1. UNi5Al2 (I4/mmm): PBEsol ρ_calc 9.580 g/cm3, mean NN distance 2.528 angstrom, lattice parameter along the a axis 3.836 angstrom, length of lattice vector c 13.79 angstrom, average distance from the Ni site to the atoms in its nearest-neighbour shell 2.671 angstrom
2. Ca2Au5Si (I4mm): r2SCAN minimum gold–silicon bond distance d_min 2.32 angstrom, minimum calcium–gold bond distance d_min 3.18 angstrom
3. La3CoIn (P1): r2SCAN enthalpy of formation -0.27 eV/atom
4. Cd2Hg3STe4 (Cm), (010) surface, 6.8 Å film: r2SCAN surface EA 4.02 eV
5. Ca3Pt2In (Immm): r2SCAN computed Eg^SOC 0.00 eV
6. Nb4Mo3Ir (Pmmm): r2SCAN λ at the reflectance dip 420 nm, dip reflectance 54 %
7. PtI3 (C2/c): r2SCAN+rVV10 shifted to the HSE06 gap computed energy difference ΔE (absorption onset minus band gap) 0.28 eV, threshold energy for direct absorption of 10 per micrometer 1.47 eV, direct absorption coefficient at 589 nm 49 per μm, theoretical maximum power conversion efficiency of a 0.5 μm thick solar cell from direct absorption 24.7 %
8. Ti2Co3Zn2 (R-3m): r2SCAN with spin–orbit coupling mL(Ti) with spins along the a direction -0.007 μ_B
9. BaGa2Sn6 (P4/mmm): r2SCAN avg. Bader charge (Ba) 1.23 e, avg. Bader charge (Ga) -0.37 e, avg. Bader charge (Sn) -0.08 e
10. Ba2YPdO6 (Fm-3m): r2SCAN minimum palladium–oxygen bond distance d_min 1.97 angstrom, minimum yttrium–oxygen bond distance d_min 2.20 angstrom, minimum barium–oxygen bond distance d_min 2.95 angstrom
11. junction between Sn0.125Ge0.875 and Si0.625Ge0.28125Sn0.09375 (substrate: Si0.5Ge0.5(001)): HSE06 with spin–orbit coupling barrier height for holes going from Sn0.125Ge0.875 to Si0.625Ge0.28125Sn0.09375 0.699 eV
12. Ca2LaTaN4 (Pmn21): r2SCAN 11 component of the elastic stiffness tensor in Voigt notation 154 GPa, 12 component of the elastic stiffness tensor in Voigt notation 104 GPa, 13 component of the elastic stiffness tensor in Voigt notation 87.6 GPa, 22 component of the elastic stiffness tensor in Voigt notation 144 GPa, 23 component of the elastic stiffness tensor in Voigt notation 80.2 GPa, 33 component of the elastic stiffness tensor in Voigt notation 83.4 GPa
13. Au9Sn (C2/m): r2SCAN ratio of absorption cross-section to particle volume for a small sphere suspended in water at wavelengths of 400 to 700 nm 24 μm²/μm³, ratio of absorption cross-section to particle volume for a small sphere suspended in water at wavelengths of 700 to 1350 nm 2.2 μm²/μm³
14. Y2CuGe2 (C2/m): r2SCAN 46 component of the elastic stiffness tensor in Voigt notation 3.5 GPa
15. Ta5Mn4Rh (P4/mmm): r2SCAN unscreened free-carrier plasma energy ħω_p 3.48 eV, smallest principal Drude plasma energy ħω_p 2.52 eV, lowest-energy plasmon 22.38 eV, solar energy absorption of an opaque layer 43 %, VLT (10 nm film) 13 %, spectral width of the hyperbolic regime 0.00 eV
16. Sr2Hf3O8 (C2/m), evaluated at temperature T = 600 K: r2SCAN frequency at which the normalised accumulated lattice thermal conductivity reaches 50% 48 cm⁻¹, frequency at which the normalised accumulated lattice thermal conductivity reaches 90% 145 cm⁻¹